Calculated properties

Within DFT (PBEsol), ordered RaSr0.5Ca0.5Br4 (C2/m) (+2% uniaxial strain parallel to [010]) (remark: without LO-TO splitting) is found to have a top optical phonon of 159 cm⁻¹.